| Crystal | Space group | Functional | Remark | Result |
|---|---|---|---|---|
| InSb | Pmmn | GGA-PBE | - | unit cell volume (4 atoms) 112.8 Å³ |
| monoclinic BaSn3O4 | Cm | rev-vdW-DF2 | - | cell volume V 295.8 Å³; number of atoms in the cell 16 |
| rhombohedral Ba3SnS4 | R3m | r2SCAN+rVV10 | - | unit-cell volume (hexagonal axes, Z = 3) 752.6 Å³ |
| cubic NiGe (nickel monogermanide) | Pm-3m | GGA-PBE | - | unit cell volume (Z = 1) 26.38 Å³; volume per atom 13.19 Å³ |
| monoclinic GeSiAs2Cl2 | C2 | PBE+D3 | - | volume of the conventional unit cell 366.1 Å³; number of atoms in the cell 12 |
| tetragonal CaSnTe2 | P4/mmm | PET-MAD-S 1.6 (machine-learned potential) | - | unit cell volume (Z = 1) 129.4 Å³ |
| monoclinic CdScO(AsO4) | C2/c | r²SCAN | - | unit cell volume (32 atoms) 419.5 Å³; volume per atom 13.11 Å³ |
| orthorhombic CeMg2Rh | Cmcm | r²SCAN | - | cell volume V (16 atoms) 357.1 Å³; volume per atom 22.32 Å³ |
| monoclinic Sr3RuO6 | P2_1/c | r²SCAN | - | unit cell volume (20 atoms) 291.0 Å³ |
| tetragonal In2Ga3As5 | I-4m2 | MACE-MPA-0 (machine-learned potential) | - | unit cell volume 522.8 Å³; number of formula units Z 2; volume per atom 26.14 Å³ |
| tetragonal Ag3Cu | P4/mmm | rev-vdW-DF2 | - | unit cell volume (4 atoms) 63.37 Å³ |
| cubic Ho3In | Pm-3m | r²SCAN | - | unit cell volume 111.0 Å³; number of atoms in the cell 4; volume per atom 27.76 Å³ |
| monoclinic MnFeF5 | Cc | r2SCAN+U | - | cell volume V (28 atoms) 334.0 Å³ |
| gray selenium (Se) | - | r²SCAN | doubtful: it relaxed to a cell whose proportions differ from the given one's by over 8% | cell volume V (3 atoms) 87.10 Å³ |
| monoclinic Zn2VO3(IO4) | Pc | r²SCAN | - | volume of the conventional unit cell (Z = 2) 285.1 Å³ |
| PtSnS2 | Pc | r2SCAN+rVV10 | - | cell volume V 1513 Å³; number of formula units Z 18 |